First-principles data

r²SCAN run on (1 1 1) A15 Ti3Ir surface [Pm-3n, cubic], Ir-terminated, with 3 Ti beneath and, on the other side, terminated by 3 Ti, with Ir beneath finished: average surface energy of the two slab faces = 2.17 J/m2, directionally averaged mean tensile surface stress f = 1.8 N/m
r²SCAN run on LiMgAuSn [F-43m], (111) surface, ending in half a plane of Li over Sn and, on the other side, ending in half a plane of Li over Mg finished: average surface energy of the two slab faces = 0.57 J/m2, directionally averaged mean tensile surface stress f = 2.5 N/m
r²SCAN run on (1 1 0) monoclinic La5Bi2O12 surface [C2/m, monoclinic], LaO2-terminated, with 2 O beneath and, on the other side, terminated by 2 O, with Bi beneath finished: average surface energy of the two slab faces = 0.66 J/m2, directionally averaged mean tensile surface stress f = 0.5 N/m
r2SCAN+rVV10 run on (1 0 0) tetragonal MgCdTe2 surface [P-4m2, tetragonal], MgTe-terminated, with CdTe beneath and, on the other side, CdTe-terminated, with MgTe beneath finished: average surface energy of the two slab faces = 0.42 J/m2, directionally averaged mean tensile surface stress f = 0.2 N/m
r2SCAN+rVV10 run on (0 0 1) orthorhombic MgCd3Te4 surface [Amm2, orthorhombic], terminated by half a layer of Cd, with 2 Te beneath finished: average surface energy of the two slab faces = 0.46 J/m2, directionally averaged mean tensile surface stress f = 0.0 N/m
r²SCAN run on (1 1 1) cubic MgCu2 surface [Fd-3m, cubic], Mg-terminated, with Cu beneath and, on the other side, terminated by 3 Cu, with Mg beneath finished: average surface energy of the two slab faces = 1.41 J/m2, directionally averaged mean tensile surface stress f = 0.3 N/m
r²SCAN run on (2 1 1) cubic La5Ru3Al2 surface [I2_13, cubic], La-terminated, with 2 La beneath and, on the other side, La-terminated, with LaAl beneath finished: average surface energy of the two slab faces = 0.98 J/m2, directionally averaged mean tensile surface stress f = 0.9 N/m
r²SCAN run on (0001) hexagonal LaMgAg surface [P-62m, hexagonal], La3Ag-terminated, with Mg3Ag2 beneath and, on the other side, Mg3Ag2-terminated, with La3Ag beneath finished: average surface energy of the two slab faces = 0.93 J/m2, directionally averaged mean tensile surface stress f = 0.8 N/m
r²SCAN run on (0001) hexagonal LaPtIn surface [P-62m, hexagonal], Pt2In3-terminated, with La3Pt beneath and, on the other side, La3Pt-terminated, with Pt2In3 beneath finished: average surface energy of the two slab faces = 1.24 J/m2, directionally averaged mean tensile surface stress f = 0.9 N/m
r²SCAN run on (0 0 1) orthorhombic LaY2TaO7 surface [Cmcm, orthorhombic], Y2O3-terminated, with 2 O beneath and, on the other side, terminated by 2 O, with LaTa beneath finished: average surface energy of the two slab faces = 1.28 J/m2, filled surface-state position with respect to the VB maximum = 0.63 eV, directionally averaged mean tensile surface stress f = 0.9 N/m
r²SCAN run on CaNiPt [Imma], (101) surface, ending in Ni over Ca and, on the other side, ending in Ca over NiPt2 finished: average surface energy of the two slab faces = 1.40 J/m2, directionally averaged mean tensile surface stress f = 2.5 N/m
r2SCAN+U run on (11-23) rhombohedral CeSc3(BO3)4 surface [R32, rhombohedral], O-terminated, with 2 O, O and Ce beneath and, on the other side, O-terminated, with 2 O and B beneath finished: average surface energy of the two slab faces = 1.15 J/m2, directionally averaged mean tensile surface stress f = 0.7 N/m
r²SCAN run on CaRu2Ge2 [I4/mmm], (001) surface, ending in Ge over 2 Ru and, on the other side, ending in Ca over Ge finished: average surface energy of the two slab faces = 1.18 J/m2, directionally averaged mean tensile surface stress f = 0.0 N/m
r²SCAN run on GdAl [Cmcm], (001) surface, ending in Gd2Al over Al and, on the other side, ending in Al over Gd2Al finished: average surface energy of the two slab faces = 1.21 J/m2, directionally averaged mean tensile surface stress f = 0.5 N/m
r²SCAN run on (1 0 1) tetragonal ZnAl2GeN4 surface [I-42m, tetragonal], terminated by half a layer of Zn, with N beneath finished: average surface energy of the two slab faces = 2.87 J/m2, filled surface-state position with respect to the VB maximum = 1.28 eV, energy of the lowest unoccupied surface state below the CBM = 0.84 eV, directionally averaged mean tensile surface stress f = -0.9 N/m
r²SCAN run on NbCoRuPt [Pmmm], (001) surface, ending in NbRu over CoPt and, on the other side, ending in CoPt over NbRu finished: average surface energy of the two slab faces = 2.76 J/m2, directionally averaged mean tensile surface stress f = 2.4 N/m